Calculated properties

- lithium aluminum diselenide [Pna2$_{1}$, No. 33]: r2SCAN+D4 ρ$_{calc}$ 3.47 g/cm³, E$_{hull}$ (compound itself excluded from the hull) -95 meV atom⁻¹
- Sn$_{2}$Hf$_{5}$N$_{4}$ [P$\bar{3}$m1, No. 164]: r²SCAN ρ$_{calc}$ 12.24 g/cm³, cohesive energy 6.59 eV atom⁻¹, electronic density of states at the Fermi level N(E$_{F}$) 0.369 per eV per atom
- As$_{8}$O$_{11}$ [P$\bar{1}$, No. 2]: r²SCAN ρ$_{calc}$ 3.98 g/cm³, E$_{hull}$ (compound itself excluded from the hull) 46 meV atom⁻¹, cohesive energy 4.03 eV atom⁻¹
- ordered SmMg2.5Cd0.5Ni [C2/m]: GGA-PBEsol ρ$_{calc}$ 5.20 g/cm³, electronic density of states at the Fermi level N(E$_{F}$) 0.54 per eV per atom
- MoCaBa$_{3}$O$_{7}$ [P2$_{1}$, No. 4]: r²SCAN ρ$_{calc}$ 5.45 g/cm³, E$_{hull}$ (compound itself excluded from the hull) 123 meV atom⁻¹, cohesive energy 5.60 eV atom⁻¹
- RuPdF$_{6}$ [R$\bar{3}$, No. 148]: r²SCAN ρ$_{calc}$ 5.09 g/cm³, E$_{hull}$ (compound itself excluded from the hull) -50 meV atom⁻¹, cohesive energy 3.74 eV atom⁻¹
- BiIn$_{2}$ [P6$_{3}$/mmc, No. 194]: r2SCAN+rVV10 ρ$_{calc}$ 8.58 g/cm³, cohesive energy 2.59 eV atom⁻¹, electronic density of states at the Fermi level N(E$_{F}$) 0.42 per eV per atom
- WNb$_{2}$K$_{2}$O$_{9}$ [P3m1, No. 156]: r²SCAN ρ$_{calc}$ 5.27 g/cm³, E$_{hull}$ (compound itself excluded from the hull) 30 meV atom⁻¹, cohesive energy 6.07 eV atom⁻¹